First-principles data

Formula, Symmetry, Theory, Remark, Result
rock-salt CaTe, Fm-3m, GGA-PBEsol, -, unit cell volume 249.9 Å³; number of atoms in the cell 8
elpasolite Cl6Cs2NaYb, -, GGA-PBEsol, -, unit cell volume 1182 Å³; number of atoms in the cell 40
tetragonal Ba2BiNa2Sb, P-4m2, r2SCAN+D3(BJ)-ATM, -, unit cell volume 499.5 Å³; number of atoms in the cell 12; volume per atom 41.63 Å³
rhombohedral Ba2HfS6Ta, R-3m, r²SCAN, -, "unit cell volume (hexagonal axes, 60 atoms) 1457 Å³; volume per atom 24.29 Å³"
tetragonal GdOs2Si2, I4/mmm, GGA-PBEsol, -, unit cell volume (Z = 2) 165.8 Å³
orthorhombic Cu2PdTi, Pmmn, GGA-PBEsol, -, unit cell volume (8 atoms) 105.4 Å³; volume per atom 13.17 Å³
cubic CuMoTiZr, F-43m, r²SCAN, -, unit cell volume (16 atoms) 262.6 Å³
zircon-type CrO4Y, -, r2SCANh, -, unit cell volume 313.4 Å³; number of atoms in the cell 24
Ti2Cr2C3, R-3m, r²SCAN, "doubtful: a missing or small moment may come from starting with too little spin, or none", unit cell volume (hexagonal axes) 214.7 Å³; number of atoms in the cell 21
rhombohedral AlCoFe2In3O10, R3m, r2SCAN+U, -, "unit cell volume (hexagonal axes, Z = 3) 591.1 Å³"
monoclinic C6H9N3S2, P21, HSE06+D3(BJ), -, unit cell volume (Z = 2) 466.9 Å³
HfZrB4, Immm, PET-MAD-S 1.6 (machine-learned potential), -, unit cell volume 120.4 Å³; number of formula units Z 2; volume per atom 10.03 Å³
LuC3O6H3, R3m, GGA-PBEsol, -, "unit cell volume (hexagonal axes, Z = 3) 351.9 Å³; volume per atom 9.023 Å³"
Ti5Ga4, P63/mcm, GGA-PBE, -, unit cell volume (18 atoms) 291.1 Å³; volume per atom 16.17 Å³
SrHfP2, R3m, GGA-PBEsol, -, "unit cell volume (hexagonal axes, 12 atoms) 265.5 Å³"
monoclinic FeNaSe2, C2/c, r²SCAN, -, unit cell volume (16 atoms) 394.2 Å³
trigonal Br6GaGeRb, P312, r²SCAN, -, unit cell volume 320.9 Å³; number of atoms in the cell 9; volume per atom 35.65 Å³
orthorhombic Ge2NiPt, Pmc21, PET-OMat-S (machine-learned potential), -, unit cell volume (Z = 2) 121.9 Å³; volume per atom 15.24 Å³
hexagonal Mo2N3Sr, P-6m2, r²SCAN, -, unit cell volume (6 atoms) 68.64 Å³
triclinic Br2ClLu, P1, optB88-vdW, -, unit cell volume (Z = 2) 252.2 Å³
orthorhombic AlIrZr, Pnma, r²SCAN, -, unit cell volume (12 atoms) 208.0 Å³
tetragonal GaMg, P4/mmm, r²SCAN, -, unit cell volume (Z = 1) 36.78 Å³
MnB4, Immm, GGA-PBEsol, -, unit cell volume (Z = 2) 71.95 Å³; volume per atom 7.195 Å³
Cs2NiVF6, Fm-3m, r2SCAN+U, -, unit cell volume 606.4 Å³; number of formula units Z 4; volume per atom 15.16 Å³